Q: What does r²SCAN with HSE06 band edges give for N on O's site in K3VO3S (P21/m) (site 2e at 0.69 0.25 0.52) (remark: further charges may be stable)?
A: The zero-phonon line energy E_ZPL for capture of an electron by the defect with charge 0 is 2.54 eV, the lattice relaxation energy for electron capture by the 0 charge state is 0.94 eV, the avg. phonon energy (e⁻ capture at q = 0) is 69 meV, the Huang–Rhys factor (lower bound) for electron capture in the 0 charge state is 13.5, the classical barrier for nonradiative electron capture in the 0 charge state is 0.67 eV and the emission maximum assuming radiative electron capture by a center of charge 0 is 1.59 eV.

Q: What does r²SCAN+rVV10 give for NiC6N2H4Br2 (Pmc21)?
A: The hull distance is 246 meV atom⁻¹, the atomization energy per atom is 4.95 eV atom⁻¹ and the volumetric mass density is 2.58 g/cm3.